When AgHg2InSe2S2 (#1) is calculated with PBEsol, the unit-cell volume (16 atoms) is 421.3 Å³.
When W2N (R-3m) is calculated with r2SCAN+rVV10, the unit cell volume (hexagonal axes, 9 atoms) is 108.6 Å³.
We ran LDA on HfTiMoCu (P4mm) and found that its volume of the conventional unit cell (4 atoms) is 61.59 Å³ and its volume per atom is 15.40 Å³.
We ran r²SCAN on BaAgHg (#187) and found that its unit cell volume is 93.00 Å³ and its number of formula units Z is 1.